Simulation summary

- beta-ZnMoO$_4$, at T = 300 K: r2SCAN median group velocity of heat-carrying phonons along the direction of highest thermal conductivity 2.4 km s⁻¹, κ-weighted median phonon lifetime for transport along the most conductive direction 2.3 ps
- GeTeSe in P2$_1$/m, at T = 300 K: r2SCAN+rVV10 median group velocity of heat-carrying phonons along the direction of highest thermal conductivity 1.4 km s⁻¹, κ-weighted median phonon lifetime for transport along the most conductive direction 6.7 ps
- Sm$_3$SbO$_3$ in C2/m, at T = 300 K: r2SCAN median group velocity of heat-carrying phonons along the direction of highest thermal conductivity 1.6 km s⁻¹, κ-weighted median phonon lifetime for transport along the most conductive direction 8.3 ps
- Pd$_2$SnO$_6$ in C2/m, at T = 300 K: r2SCAN+rVV10 median group velocity of heat-carrying phonons along the direction of highest thermal conductivity 3.7 km s⁻¹, κ-weighted median phonon lifetime for transport along the most conductive direction 15 ps